Calculated properties

Calculations on Ni2PtAu (space group Pmmm) with r2SCAN meta-GGA yield an interband ε2 (3 eV) of 12 and an interband ε2 (5 eV) of 5.4.
With HSE06 hybrid DFT, we obtain for M'-type TmTaO4 (remark: 4f levels left out) a calculated least direct gap of 6.19 eV.